Calculated properties

VMo2Cr (space group Fm-3m) by r²SCAN => unit-cell volume 222.4 Å³, number of atoms in the cell 16, volume per atom 13.90 Å³
hafnium titanium carbide Hf2Ti2C3 (space group C2/m) by r²SCAN => unit-cell volume 182.3 Å³, number of formula units Z 2, volume per atom 13.02 Å³
Cu2La2NSb2 (space group I4/mmm) by mBEEF => unit-cell volume 315.0 Å³, number of atoms in the cell 14
mercury zinc selenide HgZnSe2 (space group Pna21) by vdW-DF3-opt1 => unit-cell volume (16 atoms) 410.5 Å³, volume per atom 25.66 Å³
barium actinium palladium phosphide BaAcPd2P2 (space group P21) by r²SCAN => unit-cell volume (12 atoms) 282.7 Å³
potassium molybdenum bromide K2MoBr6 (space group P4/mnc) by r²SCAN+U+rVV10 => unit-cell volume 548.3 Å³, number of formula units Z 2, volume per atom 30.46 Å³
ScFeCo2C (space group P4/mmm) by SevenNet-l3i5 (machine-learned potential) => unit-cell volume (Z = 1) 56.22 Å³
potassium lanthanum hafnium oxide KLaHf2O6 (space group Fm-3m) by r²SCAN+D3(BJ) => unit-cell volume 551.1 Å³, number of formula units Z 4
ScTiFe2Co2 intermetallic (space group Imm2) by GGA-PBE => unit-cell volume (12 atoms) 159.5 Å³, volume per atom 13.29 Å³
SnTaS2 (space group P63/mmc) by GGA-PBEsol => unit-cell volume (Z = 2) 163.3 Å³
thorium platinum telluride Th2Pt3Te (space group P4mm) by r²SCAN => unit-cell volume (6 atoms) 153.9 Å³
Al2AsGa2Sb3 (space group Cm) by GGA-PBEsol => unit-cell volume 435.2 Å³, number of formula units Z 2, volume per atom 27.20 Å³
La2Mg6Sn3 intermetallic (space group P-62m) by r²SCAN => unit-cell volume 291.3 Å³, number of atoms in the cell 11
zirconium vanadium carbide ZrV2C (space group P63/mmc) by HSE => unit-cell volume 108.1 Å³, number of atoms in the cell 8, volume per atom 13.51 Å³
TiNbAl2 (space group Fm-3m) by GGA-PBEsol => unit-cell volume (16 atoms) 256.7 Å³
cubic cesium lead tribromide (space group Pm-3m) by revPBE+D3(BJ) => unit-cell volume 212.0 Å³, number of atoms in the cell 5
YCu2 intermetallic (space group Imma) by MS2 => unit-cell volume 209.2 Å³, number of formula units Z 4
CuIn3P2Te2 (space group P-4m2) by PET-OMat-S+D3(BJ) (machine-learned potential) => unit-cell volume 220.6 Å³, number of atoms in the cell 8
SnPb4SeTe4 (space group I4/mmm) by r²SCAN => unit-cell volume 669.8 Å³, number of formula units Z 2, volume per atom 33.49 Å³
Nd3AgSiSe7 (space group P63) by r²SCAN+rVV10 => unit-cell volume 592.8 Å³, number of formula units Z 2
BIn2O12P3 (space group P63/m) by HSEsol => unit-cell volume 450.0 Å³, number of atoms in the cell 36
AlCu2InS3Se (space group P1) by GGA-PBEsol => unit-cell volume 160.9 Å³, number of atoms in the cell 8, volume per atom 20.12 Å³
cubic perovskite SrFeO3 (space group Pm-3m) by DFT-LDA => unit-cell volume (Z = 1) 52.59 Å³
BrF5O3Te (space group P21/c) by r²SCAN+rVV10 => unit-cell volume (40 atoms) 580.0 Å³, volume per atom 14.50 Å³